Computed values

Al2 Se2 Te1 (space group I41md)
functional: rev-vdW-DF2
unit cell volume: 565.4 Å³
number of formula units Z: 4
volume per atom: 28.27 Å³